We ran PBEsol, Reuss's bound at 300 K on ZnNi4O5 (I4/m) and found that its PBEsol Reuss bulk modulus K_R at 300 K is 203.4 GPa.

We ran PBEsol, Reuss's bound at 300 K on rhombohedral Y2Zn17 (R-3m) and found that its PBEsol Reuss bulk modulus K_R at 300 K is 89.1 GPa.

We ran PBEsol, Reuss's bound at 300 K on cubic Au2TiAl (Fm-3m) and found that its PBEsol Reuss bulk modulus K_R at 300 K is 148 GPa.

When rhombohedral Au4Hg2Tl (R-3m) is calculated with PBEsol, Reuss's bound at 300 K, the PBEsol Reuss bulk modulus K_R at 300 K is 68 GPa.

When orthorhombic Yb2TlPb2 (Cmmm) is calculated with PBEsol, Reuss's bound at 300 K, the PBEsol Reuss bulk modulus K_R at 300 K is 40.6 GPa.

We ran PBEsol, Reuss's bound at 300 K on Zr2SnC MAX phase (P63/mmc) and found that its PBEsol Reuss bulk modulus K_R at 300 K is 135 GPa.

We ran PBEsol, Reuss's bound at 300 K on B1 thulium antimonide and found that its PBEsol Reuss bulk modulus K_R at 300 K is 66 GPa.

When NaCu4P2 (P42/mnm) is calculated with PBEsol, Reuss's bound at 300 K, the PBEsol Reuss bulk modulus K_R at 300 K is 106.7 GPa.

When tetragonal NaAgTe (P4/nmm) is calculated with PBEsol, Reuss's bound at 300 K, the PBEsol Reuss bulk modulus K_R at 300 K is 28.2 GPa.

When hexagonal LaNiSb (P6_3/mmc) is calculated with PBEsol, Reuss's bound at 300 K, the PBEsol Reuss bulk modulus K_R at 300 K is 83.6 GPa.

We ran PBEsol, Reuss's bound at 300 K on orthorhombic TiMo3B4 (Amm2) and found that its PBEsol Reuss bulk modulus K_R at 300 K is 294.1 GPa.

When ZrNi4Al8 (I4/mmm) is calculated with PBEsol, Reuss's bound at 300 K, the PBEsol Reuss bulk modulus K_R at 300 K is 135.9 GPa.